Simulation summary

- trigonal C1 Pb1 Si1 Sn1 (P3m1, no. 156): PET-OMat-S (machine-learned potential) unit cell volume (4 atoms) 90.15 Å³
- rhombohedral ordered GaP₀.₅Sb₀.₅ (R3m, no. 160): PBE unit cell volume (hexagonal axes) 303.5 Å³, number of atoms in the cell 12, volume per atom 25.29 Å³
- monoclinic S1 Sb6 Se2 Zn3 (Cm, no. 8): rVV10 (remark: doubtful: it relaxed to a cell whose proportions differ from the given one's by over 8%) unit cell volume 709.0 Å³, number of formula units Z 2
- trigonal Ag2 Sr1 Te2 (P3̄m1, no. 164): PBEsol unit cell volume (Z = 1) 139.9 Å³, volume per atom 27.98 Å³